At the G₀W₀@r2SCAN level, HfTe3 in P21/m shows a G0W0 quasiparticle lifetime of electrons 2 eV above the Fermi level of 16.3 fs, an inelastic mean free path (IMFP) of 2 eV electrons from G₀W₀ of 6.1 nm, an inelastic mean free path (IMFP) of 5 eV electrons from G₀W₀ of 1.1 nm, a G0W0 hole lifetime at 2 eV of 7.3 fs and a G0W0 hole inelastic mean free path at 2 eV of 2.7 nm.

According to r2SCAN with HSE06 band edges, germanium on the tin site in Ag2SnGeS4 in Pmn21 has an emission linewidth at room temperature for hole capture by the -2 charge state of 0.45 eV.

At the r2SCAN+rVV10 level, C12H24MnN10O8 in P-1 shows an energy above hull (E_hull) of 184 meV atom⁻¹, an E_coh per atom of 4.48 eV per atom and a mass per unit volume of 1.62 g/cm^3.

According to r2SCAN+rVV10, Ag5In2Cl12 in C2/m has a volume of 23.7 Å^3/atom.

According to r²SCAN, the (10-10) surface of Zr3NiCu2Al3 in P-62m (22.5 Å film) has a density of states N(E) averaged over approximately EF ± 0.2 eV of 0.527 states/eV per atom.

At the HSE06+SOC level, holes in Ir2S3 in Pbcn shows a Seebeck coefficient at room temperature and a carrier concentration of 1e+18 cm⁻³ of 466 uV/K, a Seebeck coefficient at room temperature and a carrier concentration of 1e+19 cm⁻³ of 272 uV/K, a Seebeck coefficient at room temperature and a carrier concentration of 1e+20 cm⁻³ of 111 uV/K and a Seebeck coefficient at room temperature and a carrier concentration of 1e+21 cm⁻³ of 56 uV/K.

At the r2SCAN+U level, PuTa4O11 in P6322 shows a partial DOS of Pu 6d states at EF per eV and Pu atom of 0.076, a partial DOS of Pu 5f states at EF per eV and Pu atom of 1.29, a partial DOS of Ta 5d states at EF per eV and Ta atom of 0.65 and a partial DOS of O 2p states at EF per eV and O atom of 0.029.

According to r²SCAN, La5Zn4Ga in P4/mmm has an electronic DOS at the Fermi energy of 0.94 per eV per atom.